TlCr2 (#139) by SevenNet-l3i5 (machine-learned potential) → unit cell volume (Z = 2) 81.12 Å³, volume per atom 13.52 Å³
Al2GaN3 (#119) by PET-MAD-S 1.6 (machine-learned potential) → unit cell volume 129.0 Å³, number of formula units Z 2, volume per atom 10.75 Å³
silver indium telluride (#115) by hybrid DFT (HSE06) → unit cell volume 136.5 Å³, number of atoms in the cell 4
Ir2RuHf (#123) by DFT (r2SCAN) → unit cell volume (4 atoms) 61.00 Å³, volume per atom 15.25 Å³
Zr3HfN (#31) by DFT (r2SCAN) → unit cell volume 192.0 Å³, number of formula units Z 2
Li2BeSiTe4 (#121) by MACE-MPA-0 (machine-learned potential) → unit cell volume 442.3 Å³, number of atoms in the cell 16
VMoN2 (#25) by DFT (r2SCAN) → unit cell volume 37.20 Å³, number of atoms in the cell 4
Mo3W5 (#229) by DFT (PBEsol) → unit cell volume 248.9 Å³, number of atoms in the cell 16
MoBr2Cl (#36) by r2SCAN+rVV10 → unit cell volume (32 atoms) 813.1 Å³
NiHf2La (#123) by DFT (r2SCAN) → unit cell volume 85.50 Å³, number of atoms in the cell 4
TlSr2NiO5 (Ima2) by r2SCAN+U → unit cell volume 545.4 Å³, number of formula units Z 4
VGaC2 (#156) by PET-OMAD-S (machine-learned potential) → unit cell volume 142.7 Å³, number of atoms in the cell 12
Zr2Ge (#140) by BEEF-vdW → unit cell volume (Z = 4) 242.3 Å³
MoAlRbI7 (#4) by r2SCAN+rVV10 → unit cell volume 811.4 Å³, number of formula units Z 2
AuCd4 (I4/m) by DFT (PBEsol) → unit cell volume 194.2 Å³, number of formula units Z 2
FePd14Au (Amm2) by DFT (r2SCAN) → unit cell volume (Z = 2) 480.0 Å³, volume per atom 15.00 Å³
Ba4LiN3 (#160) by rev-vdW-DF2 → unit cell volume (hexagonal axes, Z = 3) 580.1 Å³
TiZrS4 (#11) by DFT (PBEsol) → unit cell volume (12 atoms) 219.2 Å³
Mg2SrBa3Si4O14 (#8) by PET-OMAD-S (machine-learned potential) → unit cell volume 709.6 Å³, number of formula units Z 2
KAgO (P63/mmc) by SevenNet-0 (machine-learned potential) → unit cell volume (Z = 2) 122.6 Å³
HgCs2Se2 (#55) by vdW-DF-cx → unit cell volume (Z = 2) 397.6 Å³
GaIn4Sb2As3 (#8) by DFT (PBEsol) → unit cell volume (20 atoms) 586.3 Å³, volume per atom 29.31 Å³
Ca3At4I2 (P-1) by r2SCAN+D3(BJ) → unit cell volume 382.7 Å³, number of formula units Z 1
antiferrodistortive strontium titanate by SevenNet-0+D3(BJ) (machine-learned potential) → unit cell volume 240.0 Å³, number of formula units Z 4, volume per atom 12.00 Å³